DFT results

KScCrCl6 (C2/c) / r²SCAN+U+rVV10 shifted to the HSE06 gap / 589 nm refractive index for polarization 34° off the c-axis: 1.69 / principal refractive index at 589 nm (37° from a): 1.74 / refractive index at 589 nm for light polarized along b: 1.75